{"compound": "GeAs2Te4", "space_group": "R-3m", "method": "GW (G0W0@HSE06)", "calculated energy band gap [eV]": 0.45}
{"compound": "amorphous 90.1HfO2-9.9Al2O3 (mol%)", "method": "r2SCAN+rVV10", "remark": "a learned potential made the glass; this method failed its lab check; its conductivities tend to be low", "diffuson thermal conductivity (Allen-Feldman) at 300 K [W/(m·K)]": 0.865, "heat diffusivity at 300 K [mm²/s]": 0.338}
{"compound": "C10H6Cl2N2S2", "space_group": "P-1", "method": "r2SCAN+rVV10 shifted to the HSE06 gap", "refractive index extrapolated to infinite wavelength": 1.99, "high-frequency dielectric constant ε∞": 3.94, "real refractive index (589 nm)": 2.09, "birefringence Δn at long wavelengths": 0.558, "double refraction for 589 nm light": 0.700, "Abbe number Vd": 11}
{"compound": "Al4Cu2LaSi", "space_group": "P4/nmm", "method": "r²SCAN", "ħω_p (intraband, unscreened) [eV]": 4.29, "unscreened plasma energy (minimum over polarisation directions) [eV]": 2.68, "energy of the lowest-lying plasmon [eV]": 14.64, "solar energy absorption of an opaque layer [%]": 42, "luminous transmittance T_lum for a 10 nm thin film [%]": 21, "hyperbolic bandwidth [eV]": 0.00}
{"compound": "Rh5YAs2", "space_group": "Immm", "method": "r²SCAN", "unscreened plasma frequency [eV]": 3.49, "square root of the mean-square Fermi velocity [×10⁵ m/s]": 3.48, "ρ0 × λ [×10⁻¹⁶ Ω m²]": 15.2, "ωp,min [eV]": 3.16, "ħω_p (max) [eV]": 3.91, "ρλ product along the best axis [×10⁻¹⁶ Ω m²]": 13.2}
{"compound": "Pb2CuNb3O10", "space_group": "I41/amd", "method": "r²SCAN", "mean atomic volume [Å3/atom]": 13.7}
{"compound": "CuAlGeS4", "space_group": "I-4", "method": "r2SCAN+D4", "elastic shear modulus [GPa]": 35, "elastic modulus [GPa]": 86}
{"compound": "Rh2CaB2", "space_group": "Fddd", "method": "r²SCAN", "averaged Ca self-IFC [N/m]": 68, "averaged Rh self-IFC [N/m]": 281, "averaged B self-IFC [N/m]": 178}
{"compound": "W2Ca3N6", "space_group": "I4/mmm", "system": "-2.4% equibiaxial strain in (001)", "method": "PET-MAD-S 1.6 (machine-learned potential)", "mean atomic volume [Å3/atom]": 13.1}
{"compound": "AlTe", "space_group": "Fm-3m", "method": "HSE", "mean atomic volume [Å3/atom]": 24.5}
{"compound": "V5Ti (21-1) surface", "space_group": "C2/m", "method": "GGA-PBEsol", "specific surface energy [J/m2]": 2.44}
{"compound": "TiGe2O6", "space_group": "P4_2/mnm", "system": "temperature: 900, bands: hse06, carriers: holes, doping: 19", "method": "strained cells' levels (r2SCAN, without spin-orbit coupling)", "valence-band deformation potential [eV]": 0.5}
{"compound": "Y6As2P3S", "space_group": "C2/m", "method": "r²SCAN", "stiffness matrix element C44 [GPa]": 86.7, "stiffness matrix element C55 [GPa]": 55.7, "stiffness matrix element C66 [GPa]": 52.0, "stiffness matrix element C15 [GPa]": 15.8, "stiffness matrix element C25 [GPa]": -8.6, "stiffness matrix element C35 [GPa]": -7.1}
{"compound": "rubidium sulphide (Rb2S)", "space_group": "Pnma", "method": "r²SCAN", "elastic shear modulus [GPa]": 7, "elastic modulus [GPa]": 19}
{"compound": "Ga2Au3Cs", "space_group": "Pnma", "method": "r²SCAN", "density [g/cc]": 10.42, "ΔE vs. competing phases [meV atom⁻¹]": -16, "cohesive energy (E_coh) [eV/atom]": 3.12, "density of states at the Fermi energy [per eV per atom]": 0.32}
{"compound": "SnHf2Se6", "system": "neutral Hf-on-Sn antisite defect in a sheet, supercell of 36 atoms", "method": "HSE", "distance between the outermost atomic planes [angstrom]": 3.127, "avg. 1NN radial relaxation around the defect (+ outward, − inward) [angstrom]": -0.026, "largest atomic shift in the host crystal [angstrom]": 0.027}
{"compound": "CaGa2O4", "space_group": "Pbcm", "method": "r²SCAN", "stiffness matrix element C44 [GPa]": 90.4, "stiffness matrix element C55 [GPa]": 52.2, "stiffness matrix element C66 [GPa]": 44.6}
{"compound": "PdNa2Se2", "space_group": "Immm", "method": "r²SCAN", "CBM effective mass [m_e]": 0.37}
{"compound": "chromium diantimonide (CrSb2)", "space_group": "Pnn2", "system": "uniaxial [100] strain of +2%", "method": "PET-OMat-S (machine-learned potential)", "elastic strain energy [meV atom⁻¹]": 2.185, "longitudinal stress in uniaxial tension (+) or compression (−) [GPa]": 1.484}
{"compound": "OsSm3O7", "space_group": "Cmcm", "method": "r²SCAN", "remark": "4f levels left out; 4f moments left out", "pressure coefficient of the band gap dE_g/dP [meV/GPa]": -15.2, "calculated dE_g/d ln V [eV]": 2.17, "calculated logarithmic volume derivative of the minimum direct bandgap [eV]": 1.96, "logarithmic derivative of the magnetic moment with respect to volume": -0.05, "bulk modulus (K) [GPa]": 142}
{"compound": "antifluorite magnesium stannide", "space_group": "Fm-3m", "system": "vacant Sn site, defect formation energy minimized over growth conditions", "method": "r2SCAN with HSE06 band edges", "remark": "further charges may be stable", "E_form at the VBM (q = +2) [eV]": 2.07, "E_form at the VBM (q = +1) [eV]": 2.24, "E_form at the VBM (q = 0) [eV]": 2.44}
{"compound": "Ba2Zn2As3", "space_group": "C2/m", "system": "at 300 K", "method": "r2SCAN+rVV10", "percentage ratio of third-order to harmonic forces under classical thermal sampling": 22, "4ph percentage of the scattering rate of heat-carrying modes": 7, "Wigner coherence term as a percentage of total κL": 9}
{"compound": "SrPd2Au3", "space_group": "P6/mmm", "method": "r²SCAN", "stiffness matrix element C11 [GPa]": 162, "stiffness matrix element C12 [GPa]": 83.3, "stiffness matrix element C13 [GPa]": 82.8, "stiffness matrix element C33 [GPa]": 213, "stiffness matrix element C44 [GPa]": 43.8}
{"compound": "arsenic sulfoiodide (AsSI)", "space_group": "C2/m", "system": "lattice parameters set to SbSI values", "method": "rVV10", "lowest zone-centre optic mode frequency (negative when imaginary) [cm⁻¹]": -88.46}
{"compound": "Cs3ErP2O8", "space_group": "P-3m1", "method": "r²SCAN", "remark": "4f levels left out", "E above hull [meV atom⁻¹]": 0.0, "density [g/cc]": 5.13}
{"compound": "MgCaC3", "space_group": "Pmn2_1", "method": "HSE", "remark": "doubtful: it includes the strain energy of another functional's geometry", "alloy formation enthalpy from the Pnnm parent compounds Mg2C3 and Ca2C3 [meV atom⁻¹]": 30.01}
{"compound": "Ti4CrC5", "space_group": "R-3m", "system": "(10-110) surface, ending in Ti4CrC5 over Ti4CrC5", "method": "r²SCAN", "work function [eV]": 4.36}
{"compound": "Y6C3Se2", "space_group": "C2/m", "method": "r²SCAN", "volume magnetization μ0M [T]": 0.047, "DOS spin polarization at EF [%]": -18}
{"compound": "Ru2Zr3", "space_group": "P4/mmm", "method": "r²SCAN", "unscreened plasma frequency [eV]": 3.67, "square root of the mean-square Fermi velocity [×10⁵ m/s]": 4.96, "ρ0 × λ [×10⁻¹⁶ Ω m²]": 19.7, "ωp,min [eV]": 2.86, "ħω_p (max) [eV]": 4.01, "ρλ product along the best axis [×10⁻¹⁶ Ω m²]": 16.4}
{"compound": "InAgGeSe4", "space_group": "I-4", "method": "HSE", "high-frequency dielectric constant ε∞": 7.25, "RI": 2.69, "double refraction": 0.006, "normal-incidence reflectance below the band gap": 0.210, "electronic part of the polarisability (αel) [Å³ per formula unit]": 29.3}
{"compound": "Cu2CdGeTe4", "space_group": "I-42m", "system": "(102) surface", "method": "r²SCAN", "r2SCAN E_ads(H2O, molecular) [eV]": -0.61}
{"compound": "ZnMg2N2", "space_group": "I4/mmm", "method": "r²SCAN", "lowest zone-centre optic mode frequency (negative when imaginary) [cm⁻¹]": 164.8}